Simulation summary

## MnSe2Zr (P-6m2)
revTPSS results
volume of the unit cell (Z = 1): 77.72 Å³

## AlC2N (P222_1)
PBEsol results
unit cell volume: 64.51 Å³
number of formula units Z: 2

## NaCdP (P63mc)
PET-OMAD-S+D3(BJ) (machine-learned potential) results
unit cell volume (Z = 2): 141.6 Å³

## In5La2Ni4 (Fmmm)
r2SCAN results
cell volume (44 atoms): 933.2 Å³
volume per atom: 21.21 Å³

## Li2MgPb (Fm-3m)
r2SCAN results
volume of the conventional unit cell: 309.8 Å³
number of atoms in the cell: 16
volume per atom: 19.36 Å³

## Ta2V (Fmmm)
PBEsol results
unit-cell volume (12 atoms): 195.3 Å³

## AgZr3 (P-6m2)
WC results
unit-cell volume (4 atoms): 84.30 Å³

## Mg19Si12Sr5 (P-62m)
r2SCAN results
volume of the conventional unit cell (Z = 1): 798.1 Å³

## Al6As4PSb (P3m1)
PET-OMAD-S (machine-learned potential) results
volume of the unit cell: 280.6 Å³
number of atoms in the cell: 12

## antifluorite Rb2Te (Fm-3m)
PET-OMAD-S (machine-learned potential) results
volume of the conventional unit cell (Z = 4): 599.1 Å³

## CrFeNb2 (Fm-3m)
HSE06 results
cell volume V: 227.3 Å³
number of atoms in the cell: 16

## AlMo (Pmma)
LDA results
cell volume (4 atoms): 58.50 Å³

## Rb2PdF6 (Fm-3m)
LDA results
unit cell volume: 550.2 Å³
number of atoms in the cell: 36

## Br2Cs2I2Mg (I4/mmm)
r2SCAN+D3(BJ)-ATM results
cell volume V (Z = 2): 556.7 Å³
volume per atom: 39.76 Å³

## Br3Cs2I2Tl3 (C2/m)
SevenNet-0 (machine-learned potential) results
cell volume V (Z = 2): 935.5 Å³

## S2Sb2Te (I4/mmm)
PET-OMat-S (machine-learned potential) results
unit-cell volume (10 atoms): 259.0 Å³

## CeRh3 (Pm-3m)
rev-vdW-DF2 results
unit cell volume (4 atoms): 65.72 Å³
volume per atom: 16.43 Å³

## Ba3GeO (Pm-3m)
LC-ωPBE results
unit cell volume (Z = 1): 153.0 Å³

## BrClH3NSn (P1)
rev-vdW-DF2 results
unit cell volume (Z = 1): 126.7 Å³
volume per atom: 18.10 Å³

## AlIn3N4 (P-43m)
PBE+D2 results
cell volume (8 atoms): 113.9 Å³

## In5P4Sb (R3m)
PBEsol results
cell volume (hexagonal axes): 813.8 Å³
number of formula units Z: 3
volume per atom: 27.13 Å³

## Ge12HoNi4 (Im-3)
PBE results
unit cell volume (Z = 2): 589.6 Å³
volume per atom: 17.34 Å³

## CsSbTe2 (R-3m)
PBE results
conventional cell volume (hexagonal axes): 486.4 Å³
number of formula units Z: 3

## CTi2 (P-3m1)
PET-MAD-S 1.6 (machine-learned potential) results
unit cell volume (Z = 1): 39.69 Å³
volume per atom: 13.23 Å³